Simulation summary

compound, symmetry, theory, E above hull [meV/atom], D_calc [g/cm^3]
RbNa2NpI6, R3, r2SCAN+U, 28, 4.24